With r²SCAN, we obtain for Sm3Os2O10 in P-1 an abs(ms) on Os (SOC, no 4f moments) of 0.49 μ_B.